r²SCAN+rVV10 predicts that CuZn(110) on MoN(10−10) (δ-MoN structure) has a work of separation of 1.82 J/m², a work of adhesion (at most twice the metal's surface energy) of 1.82 J/m², a contact angle of 83 degrees and a spacing of 1.74 Å.
r²SCAN+rVV10 gives L12 Ni₃Si (110) grown on orthorhombic Al₂TiO₅ (010) a shortest distance across of 1.87 Å and an interface dipole of -0.54 eV.
r2SCAN predicts that LaY₂Al₆ in P6/mmm has an absorption of a small sphere in water (400 to 700 nm) of 13 μm²/μm³ and an absorption of a small sphere in water (700 to 1350 nm) of 5.0 μm²/μm³.
r2SCAN predicts that BaLa₂Ti₃O₁₀ in Cmcm has a mean Bader basin volume (Ba) of 25.0 Å³, a mean Bader basin volume (La) of 17.2 Å³, a mean Bader basin volume (Ti) of 6.9 Å³ and a mean Bader basin volume (O) of 13.3 Å³.